First-principles data

1. TiCd [P4/nmm]: GGA-PBEsol cell volume 72.68 Å³, number of atoms in the cell 4, volume per atom 18.17 Å³
2. Ag2CuSn [Pmn2_1]: r²SCAN cell volume 138.3 Å³, number of atoms in the cell 8
3. Na2EuO3 [Cmmm]: r²SCAN cell volume (Z = 2) 174.7 Å³
4. Nb4GaSiN2 [P-6m2]: r²SCAN cell volume (Z = 1) 111.6 Å³
5. MgZn6Ga6 [Immm]: r²SCAN cell volume (Z = 2) 430.8 Å³
6. RhGa3 [P4_2/mnm]: OFR2 cell volume 272.3 Å³, number of formula units Z 4
7. ZrBr2Cl6 [C2/c]: r2SCAN+rVV10 cell volume 1061 Å³, number of atoms in the cell 36, volume per atom 29.46 Å³
8. ordered Al0.5Ga0.5P [P-4m2]: PBEsol+D3(BJ) cell volume (4 atoms) 80.38 Å³, volume per atom 20.10 Å³